First-principles data

FSeY in P21/m, Zr_Y, 2e site (0.54, 0.25, 0.37)
functional: HSE06
(1+/0) defect level above the top of the valence band: 2.11 eV
(1+/0) defect level below the bottom of the conduction band: 0.95 eV
(0/1−) defect level above the top of the valence band: 2.84 eV
(0/1−) defect level below the bottom of the conduction band: 0.21 eV

cubic In2O3, Ca_In
functional: PBE0
(0/1−) defect level above the top of the valence band: 0.99 eV

Ga3Al2P3S3 in Pmm2, Al vacancy
functional: r2SCAN with HSE06 band edges
(1−/2−) defect level above the top of the valence band: 1.61 eV
(1−/2−) defect level below the bottom of the conduction band: 1.06 eV
(2−/3−) defect level above the top of the valence band: 2.02 eV
(2−/3−) defect level below the bottom of the conduction band: 0.65 eV

SbPO4 in P21/m, Sn on Sb's site
functional: DD-RSH-CAM
(1+/0) defect level above the top of the valence band: 2.72 eV
(1+/0) defect level below the bottom of the conduction band: 4.14 eV
(0/1−) defect level above the top of the valence band: 2.89 eV
(0/1−) defect level below the bottom of the conduction band: 3.97 eV